At the DFT-LDA level, NiAs-type TiSb in P63/mmc shows a volume of the unit cell of 83.42 Å³ and a number of atoms in the cell of 4.

At the r²SCAN level, Fe2TaSi in Fm-3m shows a volume of the unit cell (Z = 4) of 198.6 Å³.

According to PET-OMat-S (machine-learned potential), Cu3Pt in No. 221 has a volume of the unit cell (4 atoms) of 51.35 Å³.

At the GGA-PBEsol level, In4GaP5 in I-4 shows a volume of the unit cell of 484.5 Å³ and a number of formula units Z of 2.

At the PET-OMat-S (machine-learned potential) level, Cu2InBS4 in I-4 shows a volume of the unit cell of 284.4 Å³ and a number of formula units Z of 2.

According to GGA-PBEsol, CdO4SiZn in No. 26 has a volume of the unit cell (Z = 2) of 139.8 Å³.

At the r2SCAN+rVV10 level, F2GeO in No. 63 shows a volume of the unit cell of 168.6 Å³ and a number of atoms in the cell of 16.

At the HISS level, CuPt2 in No. 139 shows a volume of the unit cell of 84.36 Å³ and a number of atoms in the cell of 6.